DFT results

With PBEsol, with independent particles, we obtain for HfTaGe2As2 (P4mm) (gap: HSE06, wavelength: 365, period: 100, width: 30, height: 150) a film's refractive index n at 365 nm of 3.74 and a film's extinction coefficient k at 365 nm of 3.06.
With r²SCAN with the gap of HSE06, with independent particles, we obtain for Ba9Pb16Zr6Ti2O25Se2S14 (Fmm2, no. 42) a film's refractive index n at 365 nm of 3.56.